Simulation summary

formula & symmetry & method & remark & v_t (polycrystal) [km/s] & elastic Debye temperature θ_D [K] \\
\hline
SrCaGeO4 & No. 63 & rigid-ion Morse (force field) & - & 3.707 & 531.4 \\
Sr2Sc2O5 & No. 12 & DFT (PBEsol) & - & 3.174 & 432.0 \\
Ca4H5F3 & P-43m & PET-OMAD-S (machine-learned potential) & - & 3.707 & 523.0 \\
Fr2Rb2Ag4TeSe3 & No. 8 & DFT (PBEsol) & - & 1.609 & 168.6 \\
ordered Sn0.1Si0.9 & No. 44 & PET-OMAD-S (machine-learned potential) & - & 3.846 & 460.5 \\
HfMnO4 & No. 13 & DFT (PBEsol) & not the ground state & 3.491 & 538.0 \\
Cd2SiGeP4 & No. 82 & PET-OMAD-S (machine-learned potential) & - & 2.864 & 342.4 \\
SrAuSi2P3 & No. 11 & HISS & - & 2.062 & 244.1 \\